We ran r²SCAN+D3(BJ)-ATM on Li2ZrF6 in P-31m and found that its conventional cell volume (Z = 1) is 97.52 Å³.